With r2SCAN, we obtain for Y$_{2}$O$_{2}$CN$_{2}$ (P-3m1) an electron Fröhlich parameter α$_{e}$ of 2.27, an electron polaron binding energy E$_{p}$ of 156 meV, a polaron mass for electrons of 1.3 mₑ, a Fröhlich electron-phonon coupling parameter for holes of 5.63 and a mean polar LO phonon energy of 66 meV. Calculations on C$_{14}$H$_{26}$NiO$_{6}$ (P-1) with HSE06 yield a computed E$_{g}$^dir of 4.14 eV. Calculations on Fe$_{2}$SeS$_{3}$ (Pm) with HSE06 yield an optical dielectric constant of 11.0, an index of refraction (n) of 3.32, an optical anisotropy Δn of 0.439, a sub-bandgap reflectance of 0.288 and an electronic dipole polarizability of 15.7 Å³ per formula unit. Calculations on Sn incorporated on the Si sublattice in Pd$_{2}$CaGeSi (I4mm) (1 in every 5 substituted) with BLYP (remark: doubtful: it includes the strain energy of another functional's geometry) yield an energy of substitution of 0.40 eV. Calculations on the hexagonal CdSe(10-10)/BaAl$_{2}$Te$_{4}$(100) heterojunction with r2SCAN+rVV10 with HSE06 band edges yield a VBM of CdSe relative to BaAl$_{2}$Te$_{4}$ of -0.0625 eV and a CBM of CdSe relative to BaAl$_{2}$Te$_{4}$ of -0.617 eV. Calculations on WInN$_{2}$ (P-6m2) (without spin polarization) with r2SCAN yield a formation energy of -0.28 eV atom⁻¹. Calculations on AsBiBr2Ca4 (No. 10) with r2SCAN+rVV10 yield a m$_{h}$* along b of 0.24 mₑ, a hole effective mass at 11 degrees from the direction perpendicular to the bc plane of 3.4 mₑ and a hole effective mass at 11° from the c axis of 5.3 mₑ. With r2SCAN+rVV10 with HSE06 band edges, we obtain for P-3m1 MgBr2(0001) on F-43m BeS(110) a VBM of MgBr$_{2}$ relative to BeS of -0.861 eV and a CBM of MgBr$_{2}$ relative to BeS of 0.521 eV. Calculations on C$_{10}$H$_{5}$Cl$_{2}$NO$_{2}$ (P-1) with r2SCAN+rVV10 yield an effective mass m$_{n}$* for electrons 4° away from the a axis of 5.3 mₑ, a conduction-band effective mass at 9° from the c axis of 16 mₑ and an electron effective mass at 5° from the normal to the ac plane of 46 mₑ. With r2SCAN+rVV10, we obtain for Bi$_{2}$RhCa (P4/nmm) a spontaneous magnetization of 0.042 T and a spin polarisation P(E$_{F}$) of 12 %. With DD-RSH-CAM, we obtain for K incorporated on the Ba sublattice in Ba$_{4}$B$_{2}$ON$_{4}$ (Cmce) (at (0, 0.19, 0.31), Wyckoff 8f) (remark: further charges may be stable) a charge-state transition level (-1/0) referenced to the VBM of 0.95 eV and a charge-state transition level (-1/0) under the CBM of 3.96 eV. Calculations on hole transport in MgS$_{2}$O$_{6}$F$_{2}$ (P-3) with r2SCAN + spin-orbit coupling (remark: The holes are so heavy that they may hop rather than move in bands, which the calculation assumes) yield a Seebeck coefficient at 900 K and a carrier concentration of 1e+18 cm⁻³ of 912 uV/K, a Seebeck coefficient at 900 K and a carrier concentration of 1e+19 cm⁻³ of 714 uV/K, a Seebeck coefficient at 900 K and a carrier concentration of 1e+20 cm⁻³ of 515 uV/K and a Seebeck coefficient at 900 K and a carrier concentration of 1e+21 cm⁻³ of 315 uV/K. Calculations on BaGe3 (P63/mmc) with r2SCAN yield an imaginary dielectric function ε$_{2}$ (interband only) at 3 eV of 17 and an imaginary dielectric function ε$_{2}$ (interband only) at 5 eV of 7.1. Calculations on SnSiO$_{4}$ (Cmmm) (under biaxial strain of -4.5% in the (001) plane) with r2SCAN yield a cell parameter a of 5.973 Å, a b-axis length of 6.137 Å, a lattice parameter c of 3.054 Å, a density of 6.253 g/cm3, a mean nearest-neighbour distance of 1.795 Å and a minimum first-shell distance around Sn of 1.973 Å. Calculations on RbMgInTe2 (Cmme) (on the lattice of RbMgAuTe2) with HSE06 yield a computed bandgap energy of 0.00 eV. With r2SCAN, we obtain for AuCaAs (P4/nmm) a formation energy of -0.81 eV atom⁻¹. Calculations on YScNiCu (Amm2) with r2SCAN yield a per-atom electron population of the occupied Y(4d) states of 2.3, a barycentre of the filled part of the Y 4d band referenced to the Fermi energy of -2.08 eV, a per-atom electron population of the occupied Sc(3d) states of 1.8, a barycentre of the filled part of the Sc 3d band referenced to the Fermi energy of -1.71 eV, a per-atom electron population of the occupied Ni(3d) states of 8.9 and a barycentre of the filled part of the Ni 3d band referenced to the Fermi energy of -1.84 eV. With r2SCAN, we obtain for Rb2TlInO4 (P2/m) (+2% biaxial strain in the (010) plane, other dimensions held) a strain-induced change in total energy of 7.813 meV per atom and a mean in-plane stress σ$_{∥}$ (positive = tensile) of 3.663 GPa. With r2SCAN, against HSE06's band edges, we obtain for Cl in an interstitial position in Ag$_{6}$SiO$_{8}$S (I4$_{1}$/amd) an acceptor level position above E$_{v}$ of 0.71 eV and an energy separation between the deepest defect level and the nearest band edge of 0.20 eV. Calculations on Pd$_{2}$ThGe$_{2}$ (I4/mmm) with r2SCAN yield an electric field gradient V$_{zz}$ at Th of -2.20 ×10²¹ V/m², a quadrupole asymmetry parameter for thorium of 0.00, a Th NQCC (absolute value) of 166 MHz, a highest ν$_{NQR}$(Th) of 49.7 MHz, an electric field gradient V$_{zz}$ at Pd of 0.64 ×10²¹ V/m² and a quadrupole asymmetry parameter for palladium of 0.00. With r2SCAN, we obtain for InNi$_{4}$Y$_{2}$Ge$_{3}$ (P-4m2) an electric field gradient V$_{zz}$ at Y of 3.17 ×10²¹ V/m², a quadrupole asymmetry parameter for yttrium of 0.64, an electric field gradient V$_{zz}$ at In of -10.7 ×10²¹ V/m², a quadrupole asymmetry parameter for indium of 0.00, an In NQCC (absolute value) of 200 MHz and a highest ν$_{NQR}$(In) of 33.4 MHz. Calculations on PtLa$_{6}$Se$_{5}$ (C2/m) with r2SCAN+rVV10 yield a shear modulus G of 33.8 GPa, an elastic modulus of 87.6 GPa, a Poisson's ratio (μ) of 0.30, a density of 6.98 g/cm3, a modulus of hydrostatic compression of 71.4 GPa and a Ranganathan–Ostoja-Starzewski anisotropy index of 0.93. Calculations on the interface between WN and F-terminated diamond(111) with r2SCAN with HSE06 band edges (remark: this method failed its lab check) yield a Schottky barrier Φ$_{n}$ of 3.72 eV and a Schottky barrier Φ$_{p}$ of 1.58 eV. Calculations on ZnCd$_{2}$O$_{3}$ (Imm2) with r2SCAN yield a C11 of 155 GPa, a C12 of 81.2 GPa, a C13 of 108 GPa, a C22 of 170 GPa, a C23 of 119 GPa and a C33 of 135 GPa. Calculations on Co$_{3}$Fe$_{3}$Si$_{2}$ (Pmmm) with r2SCAN yield a shear modulus G of 120 GPa, an elastic modulus of 306 GPa, a Poisson's ratio (μ) of 0.27, a density of 7.62 g/cm3, a modulus of hydrostatic compression of 225 GPa and a Ranganathan–Ostoja-Starzewski anisotropy index of 0.73. Calculations on CuCdO2 (P21/m) with spin-polarised G₀W₀@HSE06 (with r2SCAN+U's spin-orbit coupling added) yield a conduction band edge spin splitting (HSE06+G0W0 with SOC) of 0.00 eV, a QP band gap E$_{g}$ (G0W0/HSE06, with SOC) of 2.29 eV and a HSE06+G0W0+SOC energy of the lowest empty d level relative to the conduction band minimum of 1.94 eV. Calculations on LiK$_{2}$BS$_{3}$ (C2) with r2SCAN yield a B NQCC (absolute value) of 2.31 MHz and a highest ν$_{NQR}$(B) of 1.16 MHz. With PET-OMat (a learned potential that was trained on PBE), at its own relaxed structure and not DFT's, we obtain for B2 AlPd a formation energy of -0.87 eV atom⁻¹. In the lab, AlPd (phase not stated) shows a formation enthalpy of -39 kcal/mol (298 K). Calculations on Ca3Al2O6 (I4/mmm) with r2SCAN yield a formation energy of -3.25 eV atom⁻¹. When Ca3Al2O6 (Pa-3) is measured, the formation enthalpy is -3600 kJ/mol (298 K). With r2SCAN, we obtain for Ti$_{5}$Si$_{4}$ (Pnma) (temp. 300 K) a 50% thermal conductivity accumulation frequency of 92 cm^-1 and a 90% thermal conductivity accumulation frequency of 192 cm^-1. Calculations on CoLiC$_{4}$O$_{4}$ (P-43m) (under 8 GPa) with DD-RSH-CAM yield a computed lowest direct bandgap of 7.486 eV. Calculations on PbRaI$_{4}$ (C2/m) with r2SCAN+rVV10 yield a CBM effective mass of 0.51 mₑ.